First-principles data

When a Te monovacancy in Hf2TeS6 [C2/m, No. 12] (growth conditions giving the lowest defect formation energy) is calculated with r2SCAN+rVV10 with HSE06 band edges, the defect formation energy at the valence band maximum (q = +2) is 0.67 eV, the defect formation energy at the valence band maximum (q = +1) is 2.05 eV, the defect formation energy at the valence band maximum (q = 0) is 1.99 eV, the defect formation energy at the valence band maximum (q = -1) is 3.22 eV, the defect formation energy at the valence band maximum (q = -2) is 3.58 eV and the defect formation energy at the valence band maximum (q = -3) is 5.11 eV. When KTbGeS4 [P21] is calculated with r2SCAN+rVV10, the hole mass along the b-axis is 0.33 m_0, the effective hole mass along a direction 7° from the a axis is 4.0 m_0 and the hole effective mass at 7° from the c* axis is 15 m_0. We ran DFT-r2SCAN on Pt2Ga2Al [P-3m1, No. 164] and found that its incompressibility is 162 GPa. We ran DFT-r2SCAN on ZnSc2O4 [Pnma, No. 62] and found that its high-frequency dielectric constant ε∞ (r2SCAN) is 4.28. We ran DFT-PBEsol on Sr2CN2F2 [P-3m1, No. 164] and found that its enthalpy of formation is -2.22 eV atom⁻¹. We ran DFT-r2SCAN on HfNiAs [P63/mmc] and found that its mean atomic volume is 16.1 Å³ per atom. When rhombohedral chromium(III) bromide (calculated at 300 K) is calculated with r2SCAN+U+rVV10, the phonon frequency at which cumulative κ_lat reaches 50% of the total is 44 cm^-1 and the phonon frequency at which cumulative κ_lat reaches 90% of the total is 114 cm^-1. We ran r2SCAN+rVV10 on La9Sb16Br3 [P6_3/m, No. 176] and found that its me* in the ab plane is 3.2 m_0 and its electron effective mass along c is 0.27 m_0. When F vacancy in Ba3Al2F12 [Pnnm] (site 4g at 0.04 0.86 0, in the growth that favours it most) is calculated with r2SCAN with HSE06 band edges, the defect formation energy E^f for a mid-gap Fermi level is -1.19 eV. When SrPdAuSn2 [P4/nmm, No. 129] is calculated with DFT-r2SCAN, the real permittivity ε′ at 633 nm is -11 and the imaginary permittivity ε″ at 633 nm is 15. When Sr6Bi2PSe [P2_1/c, No. 14] is calculated with DFT-HSE06, the theoretical bandgap energy is 0.00 eV. We ran DFT-r2SCAN on Sr2BN2H [Pnma, No. 62] and found that its B 2p PDOS per atom integrated over occupied states is 1.6, its centre of gravity of the occupied B 2p states with respect to the top of the valence band is -2.96 eV, its N 2p PDOS per atom integrated over occupied states is 4.4, its centre of gravity of the occupied N 2p states with respect to the top of the valence band is -2.12 eV, its H 1s PDOS per atom integrated over occupied states is 1.6 and its centre of gravity of the occupied H 1s states with respect to the top of the valence band is -1.74 eV. When K2NaVF6 [R-3m] is calculated with r2SCAN+U, the K 3p PDOS per atom integrated over occupied states is 6.0, the centre of gravity of the occupied K 3p states with respect to the top of the valence band is -13.04 eV, the V 3d PDOS per atom integrated over occupied states is 2.9, the centre of gravity of the occupied V 3d states with respect to the top of the valence band is -2.48 eV, the F 2p PDOS per atom integrated over occupied states is 5.7 and the centre of gravity of the occupied F 2p states with respect to the top of the valence band is -4.69 eV. When SrAg2Zn2 [I4/mmm, No. 139] is calculated with DFT-r2SCAN (remark: metallic, and in good metals electrons carry most of the heat), the bulk-to-shear modulus ratio is 4.26, the longitudinal sound velocity vL is 3.37 km/s, the transverse sound velocity is 1.43 km/s, the average sound speed v_avg is 1.61 km/s, the ΘD is 172 K and the theoretical minimum κL is 0.45 W/mK. When the (100) surface of Fe5Ir [Cmmm] (6.1 Å film) is calculated with DFT-HSE06 (remark: doubtful: it includes the strain energy of another functional's geometry), the surface energy is 2.30 J/m². When KPt2Se3 [R-3m] is calculated with r2SCAN+rVV10, the average electron effective mass is 0.37 m_0. We ran r2SCAN+U on Na2NiF5 [C2/c, No. 15] and found that its net spin moment is 0.00 μB per atom. When Sc3Au4Si2 [C2/m] is calculated with DFT-r2SCAN, the elastic modulus c46 is -4.6 GPa. We ran DFT-r2SCAN on Cm2Sn2O7 [Fd-3m, No. 227] and found that its Sn 5p PDOS per atom integrated over occupied states is 0.9, its centre of gravity of the occupied Sn 5p states with respect to the top of the valence band is -4.45 eV, its O 2p PDOS per atom integrated over occupied states is 5.0 and its centre of gravity of the occupied O 2p states with respect to the top of the valence band is -3.00 eV. We ran r2SCAN+rVV10 on NbP2Se7 [Pbam] and found that its theoretical Eg^dir is 1.28 eV. When Ta2Nb5Cr [Pbam, No. 55] is calculated with DFT-r2SCAN, the absolute value of the spin moment μS at the Cr site (SOC included) is 2.83 μB. When Ag2GeS2Se [Cmc21] is calculated with v2-sregTM (remark: doubtful), the hole eff. mass (directional harmonic avg.) is 0.856 m_0. We ran r2SCAN+U on Cu3Ni4NbO12 [Im-3, No. 204] and found that its highest ν_NQR(O) is 0.995 MHz. When ScRu2In [Fm-3m] is calculated with DFT-r2SCAN, the mean atomic volume is 16.4 Å³ per atom.